## Al2BiP (I-42d)
AFQMC on cohesion (with the RPA's size correction) results
cohesive energy from auxiliary-field quantum Monte Carlo: 3.65 eV atom⁻¹
proportion of the cohesion energy arising from correlation effects: 46 %